| compound | symmetry | theory | result |
|---|---|---|---|
| ordered WS1.5Se0.5 | Cm, no. 8 | rev-vdW-DF2 | computed Eg 0.96 eV |
| ScAu2In | Fm-3m | PBEsol | mass per unit volume 12.31 g cm⁻³; N(EF) 0.44 per eV per atom |